Nb₂PdTi (space group P4mm) by r²SCAN → spectral width of the hyperbolic regime 0.00 eV, absorptive part ε2 of the interband dielectric function averaged from 800 to 2500 nm 62
La2NiCu3Sn4 (space group P-4m2) by r²SCAN → spectral width of the hyperbolic regime 0.00 eV, absorptive part ε2 of the interband dielectric function averaged from 800 to 2500 nm 27
H₂LaRh (space group P4/mmm) by r²SCAN → spectral width of the hyperbolic regime 0.00 eV, absorptive part ε2 of the interband dielectric function averaged from 800 to 2500 nm 9.0
CaNi₂Zr (space group P4/mmm) by r²SCAN → spectral width of the hyperbolic regime 0.00 eV, absorptive part ε2 of the interband dielectric function averaged from 800 to 2500 nm 34
FrPdTe (space group C2/m) by r2SCAN+rVV10 → spectral width of the hyperbolic regime 1.48 eV, absorptive part ε2 of the interband dielectric function averaged from 800 to 2500 nm 1.8
Mg₃NbPt₁₂ (space group P4/mmm) by r²SCAN → spectral width of the hyperbolic regime 0.00 eV, absorptive part ε2 of the interband dielectric function averaged from 800 to 2500 nm 43
MgPt₂Sn₂ (space group Pmmn) by r²SCAN → spectral width of the hyperbolic regime 0.00 eV, absorptive part ε2 of the interband dielectric function averaged from 800 to 2500 nm 29
Ca₂Ge₄NiPt₃ (space group P4̄m2) by r²SCAN → spectral width of the hyperbolic regime 0.00 eV, absorptive part ε2 of the interband dielectric function averaged from 800 to 2500 nm 42